Calculated properties

Task: estimate the PBEsol result for the (101) surface of tetragonal Pd2InSb (space group P4/mmm, no. 123).
Answer: work function φ 4.5 eV

Task: estimate the r²SCAN+rVV10 result for orthorhombic AuCu2Ag (space group Pmmm, no. 47) (remark: doubtful: the average over energy may be far from the value at the Fermi level itself, and can even change the other way).
Answer: average DOS within approximately ±0.2 eV of the Fermi level 0.269 states/eV per atom

Q: What does r²SCAN with HSE06 band edges give for interstitial H in rhombohedral BaSnF6 (barium hexafluorostannate) (space group R-3, no. 148)?
A: The zero-phonon line (ZPL) for hole capture at q = -1 is 5.66 eV, the relaxation energy for hole capture in charge state -1 is 3.03 eV, the luminescence band maximum for radiative capture of a hole by the defect with charge -1 is 2.64 eV and the emission bandwidth at 300 K for hole capture by a center of charge -1 is 1.05 eV.

Task: estimate the r2SCAN result for orthorhombic Ge2Si7C (space group Imm2, no. 44) (under +4.5% shear between [010] and [100]).
Answer: strain energy 6.710 meV/atom and shear stress σs 2.582 GPa

Task: estimate the r2SCAN result for PdTa4S8 (space group P63/mmc).
Answer: magnetic moment per atom 0.1 Bohr magnetons per atom

Q: What does r2SCAN give for olivine-type sodium tetrachlorozincate?
A: The average on-site IFC (Na) is 33 N/m, the average on-site IFC (Zn) is 129 N/m and the average on-site IFC (Cl) is 65 N/m.

Task: estimate the r²SCAN+rVV10 result for triclinic C12H11CdN5O6 (space group P-1, no. 2).
Answer: electron effective mass 25.00 m_e

Task: estimate the r²SCAN+rVV10 result for tellurium-I.
Answer: me* (DOS) 0.12 m_e, Nc at 300 K 1e+18 cm^-3, energy difference between the first and second conduction bands 1.10 eV, mh 0.19 m_e, density of states effective mass of holes 0.86 m_e and NV (300 K) 2e+19 cm^-3
In experiments on it, the hole mass is 0.19 m_e (density-of-states).

Task: estimate the PBEsol result for tetragonal HfTiNbCu (space group P4mm, no. 99).
Answer: resistivity–mean free path product in the basal plane 6.652 10⁻¹⁶ Ω m² and ρλ along the c-axis 11.46 10⁻¹⁶ Ω m²

Q: What does r²SCAN+rVV10 give for the M'-GdTaO4(010)/cubic C(111) interface?
A: The minimum atom–atom distance between film and substrate is 1.42 Å.

Q: What does r2SCAN give for CaAg3 (space group P63/mmc)?
A: The Ca-3d N(EF) per eV per Ca atom is 0.42 and the Ag-4d N(EF) per eV per Ag atom is 0.034.

Q: What does r²SCAN+rVV10 with HSE06 band edges give for P63/mmc Na3Sb(10-11) on R-3m Ba3P2O8(01-15)?
A: The valence-band offset (film minus the substrate) is 3.81 eV and the conduction-band offset (film minus the substrate) is -2.36 eV.